First-principles data

## tetragonal Mg₂Pd₃Zn in P4/mmm, no. 123
PET-OMat-S (machine-learned potential) results
volume of the conventional unit cell (6 atoms): 93.51 Å³

## Sc5CCl8 in C2/m
DFT-r2SCAN results
conventional cell volume: 588.6 Å³
number of atoms in the cell: 28

## orthorhombic Cu₆GaSi in Pmm2, no. 25
PET-OMAD-S (machine-learned potential) results
unit cell volume: 94.03 Å³
number of formula units Z: 1

## orthorhombic Na₂Li₃FeO₄ in Pnnm, no. 58
r2SCAN+U results
unit-cell volume (Z = 4): 426.8 Å³

## tetragonal TaNb₂C₃ in I4/mmm, no. 139
DFT-PBE results
volume of the conventional unit cell: 135.1 Å³
number of formula units Z: 2

## tetragonal Ga₂Po₅ in I4/m, no. 87
r2SCAN+rVV10 results
unit cell volume: 476.3 Å³
number of atoms in the cell: 14

## hexagonal TiAgAl₂ in P-6m2, no. 187
WC results
unit cell volume (Z = 1): 64.92 Å³

## orthorhombic NiGe in Pnma
DFT-r2SCAN results
unit cell volume: 106.2 Å³
number of formula units Z: 4
volume per atom: 13.28 Å³

## tetragonal Ga₂TaO₅ in I4/m, no. 87
DFT-r2SCAN results
unit cell volume: 1559 Å³
number of formula units Z: 16

## orthorhombic CsHBr₂ in Immm, no. 71
r2SCAN+rVV10 results
volume of the conventional unit cell (8 atoms): 297.7 Å³

## orthorhombic SbNbS₄ in Cmmm, no. 65
PET-OMAD-S (machine-learned potential) results
unit-cell volume: 271.3 Å³
number of atoms in the cell: 12

## orthorhombic CdMgTe₂ in Pmm2, no. 25
DFT-HSE06 results
cell volume: 414.4 Å³
number of formula units Z: 3

## tetragonal Na₃TaSe₄ in I-42m, no. 121
PET-MAD-S 1.6+D3(BJ) (machine-learned potential) results
volume of the conventional unit cell (16 atoms): 495.0 Å³
volume per atom: 30.94 Å³

## Li2RhAl in Fm-3m
DFT-r2SCAN results
conventional cell volume (16 atoms): 202.4 Å³

## KNbO3 in R-3
DFT-PBEsol results
unit-cell volume (hexagonal axes): 450.3 Å³
number of formula units Z: 6

## tetragonal AgHg₂AlS₄ in I-42m, no. 121
r2SCAN+D4 results
unit cell volume (16 atoms): 372.1 Å³

## C14H10 in P21
rVV10 results
volume of the unit cell: 453.5 Å³
number of formula units Z: 2

## Ta2Cr3Ru in R-3m
MACE-MPA-0 (machine-learned potential) results
unit-cell volume (hexagonal axes): 256.1 Å³
number of atoms in the cell: 18
volume per atom: 14.23 Å³

## Li3Bi in P63/mmc
DFT-PBEsol results
unit-cell volume: 164.2 Å³
number of atoms in the cell: 8

## calcite-type AlBO₃
r2SCAN+rVV10 results
unit cell volume (hexagonal axes, 30 atoms): 235.5 Å³
volume per atom: 7.850 Å³

## NaBiGeS4 in P4/nnc
r2SCAN+rVV10 results
volume of the conventional unit cell: 725.2 Å³
number of formula units Z: 4
volume per atom: 25.90 Å³

## monoclinic Ca₂Al₂SiGeO₈F₂ in C2, no. 5
PBE0 results
volume of the unit cell: 356.2 Å³
number of formula units Z: 2

## trigonal KAgHfF₆ in P312, no. 149
DFT-PBEsol results
cell volume V (Z = 1): 166.8 Å³

## MnCoPtNi9 in P4mm
DFT-PBEsol results
conventional cell volume: 131.8 Å³
number of atoms in the cell: 12